Computed values

Fe2Rh in No. 63
functional: r2SCAN
energy above the ground-state hull: 9 meV/atom
cohesive energy per atom: 5.11 eV/atom
density of states at the Fermi level: 0.39 per eV per atom
bare electronic specific heat coefficient γ: 2.73 mJ/(mol K²)
density: 9.22 g cm⁻³

Ca2Au3Al4Ge in No. 115
functional: r2SCAN
energy above the ground-state hull: 41 meV/atom
cohesive energy per atom: 3.88 eV/atom
density of states at the Fermi level: 0.41 per eV per atom
bare electronic specific heat coefficient γ: 9.8 mJ/(mol K²)
density: 7.04 g cm⁻³
formation energy per atom including spin-orbit coupling: -0.639 eV/atom

Ca12Zn6Al in Im-3
functional: r2SCAN
energy above the ground-state hull: 24 meV/atom
cohesive energy per atom: 2.14 eV/atom
density of states at the Fermi level: 0.47 per eV per atom
bare electronic specific heat coefficient γ: 20.9 mJ/(mol K²)
density: 2.63 g cm⁻³

Ba8MgGa2 in No. 44
functional: r2SCAN
energy above the ground-state hull: 38 meV/atom
cohesive energy per atom: 2.31 eV/atom
density of states at the Fermi level: 0.68 per eV per atom
bare electronic specific heat coefficient γ: 17.6 mJ/(mol K²)
density: 4.17 g cm⁻³